Computed values

- MoSi2N4/phosphorene vdW heterojunction: r2SCAN+rVV10 binding energy 19.2 meV/Å², spacing 3.45 Å, interface dipole -0.152 eV